First-principles data

With r2SCAN, we obtain for sodalite-type Al₆O₁₆Sr₄W [I4̄3m] a maximum clamped-ion Pockels coefficient of 0.15 pm/V and a refractive index n of 1.614.